Crystal; Symmetry; Case; Functional; Remark; Result
SrRh2Zn9; I4_1/amd, no. 141; -; r2SCAN; -; "nearest neighbours (Rh–Zn) 2.56 Å; nearest neighbours (Sr–Zn) 3.34 Å"
Na3BiSiO4(CO3); P2_1/m, no. 11; -; r2SCAN; -; "field gradient Vzz (Bi) 11.9 ×10²¹ V/m²; field gradient's asymmetry (Bi) 0.56; quadrupole coupling size (Bi) 122 MHz; highest NQR line (Bi) 19.8 MHz; field gradient Vzz (Si) 1.23 ×10²¹ V/m²; field gradient's asymmetry (Si) 0.13"
BaZn4Si3; P4/mmm; -; r2SCAN+SOC; -; density of states within about 0.2 eV of the Fermi level 0.209 states/eV per atom
ZrCrSi; P4/nmm; -; r2SCAN; -; "quadrupole coupling size (Cr) 1.69 MHz; highest NQR line (Cr) 0.844 MHz; field gradient Vzz (Si) 0.19 ×10²¹ V/m²; field gradient's asymmetry (Si) 0.00"
amorphous Hf74Ti12Ta8Mg6 oxide; -; -; r2SCAN; a learned potential made the glass; static dielectric constant 20.309
Li4RuO4; I4/m, no. 87; -; PBEsol; -; net magnetic moment 0.3 μB/atom
LaAu5S4; P-1; -; r2SCAN; -; "elastic constant (C44) 12.1 GPa; elastic constant (C55) 13.0 GPa; elastic constant (C66) 22.4 GPa; elastic constant (C14) -5.4 GPa; elastic constant (C15) 5.3 GPa; elastic constant (C16) -3.2 GPa"
La3Ga2Si4; C2/m, no. 12; -; r2SCAN; -; "absorption of a small sphere in water (400 to 700 nm) 17 μm²/μm³; absorption of a small sphere in water (700 to 1350 nm) 5.8 μm²/μm³"
Ag2ZrGa; I4/mmm, no. 139; -; r2SCAN; -; net magnetic moment 0.0 μB/atom
LaAgO; P4/nmm; -; HSE06; -; calculated band gap 0.0 eV
WAs2Te2; P3m1, no. 156; -; HSE06; -; "complexity factor of the holes in HSE06 1.9; hole mass in HSE06, in the lightest direction 0.32 mₑ; hole mass in HSE06, in the heaviest direction 13.35 mₑ; least vertical distance from the holes' band to the next, near its edge, in HSE06 0.68 eV; assured complexity factor of the holes in HSE06 1.9; assured density-of-states mass of the holes in HSE06 0.73 mₑ"
HgZn3Se4; Pmn2_1, no. 31; electrons; HSE06 with spin–orbit coupling; -; "Seebeck coefficient at 900 K (doping 1e+18 per cm³) -369 μV/K; Seebeck coefficient at 900 K (doping 1e+19 per cm³) -184 μV/K; Seebeck coefficient at 900 K (doping 1e+20 per cm³) -62 μV/K"
Sr2Zn2Sb3; C2/m, no. 12; -; r2SCAN+rVV10; -; "energy above hull 0.0 meV/atom; cohesive energy 3.01 eV/atom; density 5.59 g/cm³; formation energy with spin-orbit coupling -0.772 eV/atom"
BaAu2In5; C2/m, no. 12; -; r2SCAN; -; "width of hyperbolic range 0.00 eV; mean interband ε2 from 800 to 2500 nm 49"
Al2Np2O5; P4/mmm, no. 123; -; r2SCAN+U; -; "mean Bader charge (Al) 2.10 e; mean Bader charge (Np) 1.93 e; mean Bader charge (O) -1.61 e"
CrF5; C2/c; -; r2SCAN+U+rVV10; -; "mean Bader basin volume (Cr) 5.8 Å³; mean Bader basin volume (F) 13.3 Å³"
Ba8GaGe2; C2/m, no. 12; -; r2SCAN; -; "nearest neighbours (Ba–Ge) 3.28 Å; nearest neighbours (Ba–Ga) 3.45 Å"
YAu5Al2; Immm, no. 71; -; r2SCAN; -; volume 19 Å³/atom
Sc2IrAuC; P4/mmm, no. 123; -; r2SCAN; -; "mean Bader basin volume (Sc) 10.4 Å³; mean Bader basin volume (Ir) 21.6 Å³; mean Bader basin volume (Au) 27.8 Å³; mean Bader basin volume (C) 11.2 Å³"
BaSnO3(110) (Pm-3m) covered by In2Se3(10-10) (P6_1); -; -; r2SCAN+rVV10 with HSE06 band edges; -; "valence offset (film less substrate) 1.81 eV; conduction offset (film less substrate) 1.09 eV"
Mg2Rh4AlGe; P4/mmm, no. 123; -; r2SCAN; -; "elastic constant (C11) 310 GPa; elastic constant (C12) 114 GPa; elastic constant (C13) 113 GPa; elastic constant (C33) 311 GPa; elastic constant (C44) 96.2 GPa; elastic constant (C66) 99.9 GPa"
Ge2N2O; Imm2, no. 44; -0.8% isotropic strain within the (001) plane; TASK; -; calculated band gap 4.3 eV
Hf8NiCo3; P4/mmm, no. 123; +2.25% isotropic strain within the (001) plane; PBEsol; -; "density of states within about 0.4 eV of the Fermi level 1.039 states/eV per atom; spin polarisation near the Fermi level -9.48 %; largest spin moment on one atom 0.544 μB; energy relative to the unstrained cell 11.67 meV/atom; mean in-plane stress, positive in tension 4.923 GPa"
CuAl7W12O48; P1, no. 1; -; PBE0; the magnetic order is undecided; net magnetic moment 0.0 μB/atom
Li6MnFe(CO3)2(PO4)2; Pm, no. 6; -; r2SCAN+U; -; "electrons per atom (filled shells, P 3p) 1.1; band centre from the valence band top (filled shells, P 3p) -6.78 eV; electrons per atom (filled shells, O 2p) 5.0; band centre from the valence band top (filled shells, O 2p) -4.48 eV"
Mo0.75W0.25Se2 on MoSSe; -; -; r2SCAN+rVV10 with HSE06 band edges; -; electron barrier from the lower sheet into the upper -0.090 eV
Zr3C2; R-3m, no. 166; -; r2SCAN; -; volume 16 Å³/atom
NaRuF6; R-3, no. 148; -0.5% isotropic strain within the (0001) plane; PBEsol; doubtful: it relaxed to a cell whose proportions differ from the given one's by over 8%; net magnetic moment 0.4 μB/atom
Ba2SrPbS4; P2/m, no. 10; in the Ba2SrCaS4 lattice; RS-DDH; -; calculated band gap 3.1 eV
NdTbH2I4; P-6m2, no. 187; -; r2SCAN+rVV10; -; mean electron effective mass 0.99 m_e
LiLa2AuO2Se2; P-4m2, no. 115; -; ωB97X; -; calculated smallest direct gap 6.906 eV
Be2Ge2AsP3; C2, no. 5; temperature: 600 K; r2SCAN; -; "frequency below which heat is carried in 100 nm grains (50%) 90 cm-1; frequency below which heat is carried in 100 nm grains (90%) 204 cm-1"